At the DFT (r2SCAN) level, CoPd6Zn [P4/mmm] shows a mean Bader basin volume (Co) of 11.0 Å³, a mean Bader basin volume (Pd) of 15.4 Å³ and a mean Bader basin volume (Zn) of 11.2 Å³.

According to strained cells' stresses (r²SCAN+rVV10), NbRe5Te8 [P1] (temperature: 600, bands: hse06, carriers: holes, doping: 19) has a longitudinal modulus, as AMSET was given it of 89 GPa.

According to G₀W₀@r²SCAN, with spin-orbit coupling where it matters, at 300 K, Ruddlesden–Popper Sr3Ti2O7 [I4/mmm] has a density-of-states mass of the electrons by G0W0 of 1.47 mₑ.

According to r²SCAN and r²SCAN+rVV10, GaSeS [P1] (remark: signs depend on the cell's orientation) has a Pockels coefficient (r32) of -2.82 pm/V, a Pockels coefficient (r42) of 2.00 pm/V, a Pockels coefficient (r63) of 1.95 pm/V, a Pockels coefficient (r12) of -1.90 pm/V, a Pockels coefficient (r51) of 1.73 pm/V and a Pockels coefficient (r21) of -1.69 pm/V.